When ScNi₆P₄ in P-6m2 is calculated with GGA-PBEsol, the intrinsic resistivity at 300 K is 31.3 uOhm cm.